{"formula": "S₆Sn₂TaTl₃", "sg": "C2/m", "xc": "r²SCAN+rVV10 shifted to the HSE06 gap", "refractive index at 589 nm in a direction 4° from the a axis": 2.56, "index of refraction along b at a wavelength of 589 nm": 2.77, "refractive index (589 nm, nearly ⊥ ab plane)": 4.10}
{"formula": "CaCl₅CsTl₂", "sg": "Immm", "xc": "r²SCAN+rVV10 shifted to the HSE06 gap", "real part of the refractive index for E ∥ a at 589 nm": 1.83, "index of refraction along b at a wavelength of 589 nm": 1.82, "refractive index n in the crystallographic c direction at λ = 589 nm": 1.88}